## GaAsSe (Pnma, No. 62)
r2SCAN meta-GGA results
cell volume V (Z = 8): 621.4 Å³